First-principles data

film of tetragonal Zr5Te4(110) on cubic SrHg(110); r2SCAN+rVV10; work of separation W_sep 1.04 J/m^2; smallest cross-interface atomic separation 2.97 Å; contact potential across the interface 0.66 eV
film of tetragonal GeO2(101) on antifluorite Be2C(111); r2SCAN+rVV10; work of separation W_sep 1.15 J/m^2; smallest cross-interface atomic separation 1.58 Å; interface dipole 2.41 eV